First-principles data

Within a model fitted to full electron-phonon transport (PBEsol, on bands fitted to HSE06's, with spin-orbit coupling), SbSe<sub>2</sub> (C2/m) (remark: not converged) is found to have a maximum p-type power factor (direction-averaged, from a model fitted to full matrix elements) of 11 μW/(cm K²).

Within a model fitted to full electron-phonon transport (PBEsol, on bands fitted to HSE06's, with spin-orbit coupling), SrZnOTe (P63mc) (carriers: holes) is found to have a maximum p-type power factor (direction-averaged, from a model fitted to full matrix elements) of 3.9 μW/(cm K²).